Computed values

Tl2AgVSe4 in Fddd
functional: r2SCAN+rVV10
mean Bader basin volume (Tl): 30.5 Å³
mean Bader basin volume (Ag): 21.8 Å³
mean Bader basin volume (V): 10.4 Å³
mean Bader basin volume (Se): 31.6 Å³

Rb4B9S9 in P-1
functional: r²SCAN
mean Bader basin volume (Rb): 29.8 Å³
mean Bader basin volume (B): 5.6 Å³
mean Bader basin volume (S): 34.7 Å³

Zr-Mn-Au compound Zr6MnAu2 in P-62m
functional: r²SCAN
mean Bader basin volume (Zr): 17.6 Å³
mean Bader basin volume (Mn): 21.7 Å³
mean Bader basin volume (Au): 28.7 Å³

magnesium scandium tantalum nitride (MgSc2TaN4) in P2/m
functional: r²SCAN
mean Bader basin volume (Mg): 4.6 Å³
mean Bader basin volume (Sc): 8.6 Å³
mean Bader basin volume (Ta): 10.4 Å³
mean Bader basin volume (N): 13.5 Å³

terbium oxysulfide in P-3m1
functional: r²SCAN
mean Bader basin volume (Tb): 14.5 Å³
mean Bader basin volume (O): 13.9 Å³
mean Bader basin volume (S): 26.4 Å³

strontium silver neptunium sulfide (Sr2Ag2NpS5) in C2/m
functional: r²SCAN
mean Bader basin volume (Ag): 20.6 Å³
mean Bader basin volume (Sr): 19.1 Å³
mean Bader basin volume (Np): 19.1 Å³
mean Bader basin volume (S): 27.7 Å³

Sc5Si2S2 in Cmce
functional: r²SCAN
mean Bader basin volume (Sc): 11.8 Å³
mean Bader basin volume (Si): 26.0 Å³
mean Bader basin volume (S): 26.0 Å³

Rb2YbMgBi2 in P-4m2
functional: r2SCAN+rVV10
mean Bader basin volume (Rb): 33.4 Å³
mean Bader basin volume (Yb): 20.7 Å³
mean Bader basin volume (Mg): 10.4 Å³
mean Bader basin volume (Bi): 65.2 Å³

KTlZrTe3 in P21/m
functional: r2SCAN+rVV10
mean Bader basin volume (K): 22.4 Å³
mean Bader basin volume (Tl): 30.9 Å³
mean Bader basin volume (Zr): 15.7 Å³
mean Bader basin volume (Te): 44.6 Å³

Mg-Pd-Bi compound Mg2Pd2Bi in P4/mbm
functional: r²SCAN
mean Bader basin volume (Mg): 6.1 Å³
mean Bader basin volume (Pd): 26.5 Å³
mean Bader basin volume (Bi): 28.8 Å³

calcium vanadium oxide (CaV4O9) in P4/n
functional: r2SCAN+U
mean Bader basin volume (Ca): 11.4 Å³
mean Bader basin volume (V): 8.0 Å³
mean Bader basin volume (O): 14.4 Å³

C4H6AgF6N2Sb in P2_1/c
functional: r2SCAN+rVV10
mean Bader basin volume (Ag): 21.4 Å³
mean Bader basin volume (Sb): 8.2 Å³
mean Bader basin volume (C): 9.6 Å³
mean Bader basin volume (N): 18.9 Å³
mean Bader basin volume (H): 6.1 Å³
mean Bader basin volume (F): 16.1 Å³